Calculated properties

When Pu2NCl3 [Ibam] is calculated with r2SCAN, the volume is 23 Å³ per atom. We ran the RPA on a second structure type (on r2SCAN's orbitals) on ZrAuTl [F-43m] (type: ZrBeSi) and found that its relative energy of the ZrBeSi-type form by the RPA is 12 meV per atom. When Ge7S5Se2 [R-3m] is calculated with PBEsol, the lowest optical phonon at the zone centre (negative if imaginary) is -90.37 cm⁻¹. When C_As at the TiN(001)/In0.5Ga0.5As(001) interface (incorporated dose: 1.44x10^14 at/cm2) is calculated with r2SCAN (remark: the reference site may not be converged; an idealized interface; this method failed its lab check on Si and Ge), the segregation energy (from the interior of In0.5Ga0.5As) is -0.64 eV. We ran r2SCAN on CaAuZnGe2 [I-4m2] and found that its states at Fermi level with spin-orbit coupling is 0.21 per eV per atom. When Tl2Ti2O5 [C2/m] is calculated with r2SCAN, the energy above hull is 38 meV/atom, the cohesive energy is 5.54 eV/atom, the density is 6.65 g/cm³ and the formation energy with spin-orbit coupling is -2.423 eV/atom. We ran r2SCAN with HSE06 band edges on bismuth on the scandium site (Bi_{Sc}) in Sr2BiScO6 [P21/c] (under the most favorable growth conditions for the defect) (remark: further charges may be stable) and found that its formation energy with Fermi level at valence band top (charge +2) is -3.45 eV, its formation energy with Fermi level at valence band top (charge +1) is -1.28 eV and its formation energy with Fermi level at valence band top (charge 0) is 0.88 eV. When HgInUBr6 [P-31c] is calculated with r2SCAN+U, the hole mass (in the ab plane) is 3.6 m_e and the hole mass (along c) is 12 m_e. When K4HCl3 [Cmmm] is calculated with r2SCAN+rVV10, the energy above hull is 15 meV/atom, the cohesive energy is 3.02 eV/atom and the density is 1.90 g/cm³. We ran r2SCAN on SrCaNI [P-3m1] (-1% biaxial strain in the (0001) plane) and found that its strain normal to the (0001) plane is 0.498 %. When a substitutional germanium impurity at the arsenic site (Ge_{As}) in InAsS3 [Cmc21] is calculated with r2SCAN+rVV10 with HSE06 band edges, the emission width at 300 K (electron capture at charge 0) is 0.36 eV. When Cs3Pm3PuS8 [R-3m] is calculated with r2SCAN+rVV10, the electron density of states mass is 15 m_e, the effective density of conduction states at 300 K is 1.4e+21 per cm³, the distance to the next conduction band of its spin is 0.09 eV, the hole mass is 1.7 m_e, the hole density of states mass is 3.1 m_e and the effective density of valence states at 300 K is 1.4e+20 per cm³. When InTaO4(010) (P2/c) with a Zr3GeO8(001) (I-42m) overlayer is calculated with r2SCAN+rVV10, the work of separation is 2.34 J/m², the shortest distance across is 2.17 Å and the interface dipole is 0.88 eV. When Ag2S2O7 [P-1] is calculated with r2SCAN, the electrons per atom (filled shells, Ag 4d) is 9.9, the band centre from the valence band top (filled shells, Ag 4d) is -0.91 eV, the electrons per atom (filled shells, S 3p) is 1.1, the band centre from the valence band top (filled shells, S 3p) is -6.79 eV, the electrons per atom (filled shells, O 2p) is 4.7 and the band centre from the valence band top (filled shells, O 2p) is -4.02 eV. We ran r2SCAN on NiAgIn4 [P4/mmm] and found that its field gradient Vzz (Ni) is 0.65 ×10²¹ V/m², its field gradient's asymmetry (Ni) is 0.00, its quadrupole coupling size (Ni) is 2.54 MHz, its highest NQR line (Ni) is 1.27 MHz, its field gradient Vzz (Ag) is -1.66 ×10²¹ V/m² and its field gradient's asymmetry (Ag) is 0.00. When Sr4PdO6 [R-3c] is calculated with r2SCAN, the electron mass (in the ab plane) is 3.1 m_e and the electron mass (along c) is 3.8 m_e.